Computed values

Formula	Symmetry	Method	Remark	Result
C6H4F8N2O6	P-1	r2SCAN+D3(BJ)	-	cell volume 273.9 Å³; number of atoms in the cell 26; volume per atom 10.53 Å³
HfTiN2Cl2	Pmm2	PBE+D3(BJ)	-	volume of the conventional unit cell 107.0 Å³; number of formula units Z 1
Co3RuAl2	P4mm	HSE06 hybrid DFT	doubtful	conventional cell volume (Z = 1) 75.90 Å³; volume per atom 12.65 Å³
Y2Ni2O7	Fd-3m	r2SCAN meta-GGA	-	unit cell volume (88 atoms) 943.3 Å³
Ca2ICl3	Cm	HSE06+D3(BJ)	-	volume of the unit cell 727.1 Å³; number of formula units Z 4; volume per atom 30.30 Å³
MgLa2BiO6	R-3	r2SCAN+rVV10	-	unit-cell volume (hexagonal axes) 418.8 Å³; number of formula units Z 3
YScSi	I4/mmm	SevenNet-l3i5 (machine-learned potential)	-	unit cell volume 274.3 Å³; number of atoms in the cell 12
CoPt2	I4/mmm	DFT (PBEsol)	-	unit cell volume (Z = 2) 81.95 Å³
ZrTiO4	P2/c	DFT (PBE)	-	volume of the unit cell (12 atoms) 130.3 Å³; volume per atom 10.86 Å³
VWO4	P21212	r2SCAN meta-GGA	-	unit cell volume 127.4 Å³; number of atoms in the cell 12; volume per atom 10.62 Å³
HfTiO	P3m1	DFT (PBEsol)	-	unit-cell volume 40.54 Å³; number of atoms in the cell 3
Co3Si5	R-3m	r2SCAN meta-GGA	-	volume of the unit cell (hexagonal axes) 286.1 Å³; number of atoms in the cell 24
HfSnC6	P63mc	r2SCAN meta-GGA	-	unit cell volume (Z = 2) 297.4 Å³
PbCaTi2O6	P4/mmm	MACE-MPA-0 (machine-learned potential)	-	cell volume V 121.6 Å³; number of atoms in the cell 10
SrMg5Se2S4	C2	PET-OMAD-S (machine-learned potential)	-	unit-cell volume 475.4 Å³; number of formula units Z 2
Al2W3O12	R3	r2SCAN meta-GGA	-	unit cell volume (hexagonal axes, Z = 3) 863.9 Å³
Y3PSb2	P-3m1	r2SCAN meta-GGA	-	unit cell volume 164.3 Å³; number of formula units Z 1
ScAuTe2	R-3m	BLYP	-	unit cell volume (hexagonal axes) 428.7 Å³; number of atoms in the cell 12
HgTe	P6422	DFT (PBEsol)	-	unit cell volume (Z = 3) 184.5 Å³
Cd2HgSeTe2	I-4m2	DFT (PBE)	-	cell volume (Z = 2) 408.0 Å³
Y6SiTe5	C2/m	r2SCAN+rVV10	-	cell volume V 683.3 Å³; number of atoms in the cell 24
barite-type BaCrO4	-	rVV10	-	cell volume 373.0 Å³; number of formula units Z 4
SrCo2NiF8	P2/m	MACE-MPA-0 (machine-learned potential)	not the ground state; doubtful	unit cell volume 166.6 Å³; number of atoms in the cell 12
Ag2Cu2Al3	I4mm	SevenNet-l3i5 (machine-learned potential)	doubtful: it relaxed to a cell whose proportions differ from the given one's by over 8%	unit cell volume 213.2 Å³; number of formula units Z 2
PdSe	F-43m	r2SCAN meta-GGA	-	cell volume V (8 atoms) 180.4 Å³; volume per atom 22.54 Å³
RuZn	P4/nmm	DFT-LDA	-	cell volume (4 atoms) 51.92 Å³
Sc2VTe5	Pc	r2SCAN+rVV10	-	cell volume V (Z = 4) 906.9 Å³
Nb4CuGa	I422	DFT (PBEsol)	-	conventional cell volume (Z = 2) 194.2 Å³
Ag6GeF12	R-3	r2SCAN meta-GGA	-	cell volume V (hexagonal axes) 835.1 Å³; number of atoms in the cell 57
Ba2ZrNbO6	P4/mmm	DFT (PBE)	-	cell volume (Z = 1) 148.0 Å³
Ti4CuC2S	P-6m2	r2SCAN meta-GGA	-	volume of the unit cell 101.7 Å³; number of atoms in the cell 8; volume per atom 12.71 Å³
Fe2Al	Cmmm	DFT (PBEsol)	-	cell volume V (6 atoms) 70.75 Å³; volume per atom 11.79 Å³